1. amorphous Si3N4, interstitial B: HSE06 (remark: this method missed its lab check in oxides; a learned potential made the glass; often inside a band) standard deviation over sites of the vertical charge transition level above the VBM, charge +2 to +3 0.41 eV
2. a-Al28.57Mg14.29O57.14 (at.%), W-on-Al substitution (W_Al): HSE06 (remark: this method missed its lab check; a learned potential made the glass; only 3 of 6 sites gave a value; often inside a band) standard deviation over sites of the vertical charge transition level above the VBM, charge 0 to -1 0.28 eV